Crystal & Space group & Method & Result \\
\hline
PdInSb & F-43m & r2SCAN & C$_{11}$ 120 GPa; C$_{12}$ 77.0 GPa; C$_{44}$ 25.1 GPa \\
Y$_7$Al$_2$Te$_2$ & Imm2 & r2SCAN & normalized volume derivative of the magnetic moment, (V/M)(dM/dV) 0.45; modulus of hydrostatic compression 58.2 GPa \\